First-principles data

C10H6Cl2AgI4N2 in P-1
functional: rVV10
volume of the conventional unit cell (25 atoms): 441.6 Å³
volume per atom: 17.66 Å³

NbLiO3 in C2/m, No. 12
functional: SevenNet-l3i5 (machine-learned potential)
volume of the conventional unit cell (20 atoms): 259.0 Å³

Ga3InP4 in P3m1
functional: DFT-r2SCAN
volume of the conventional unit cell: 172.7 Å³
number of atoms in the cell: 8
volume per atom: 21.58 Å³

rock-salt YS
functional: r2SCAN, at 300 K with vibrations
volume of the conventional unit cell (8 atoms): 170.8 Å³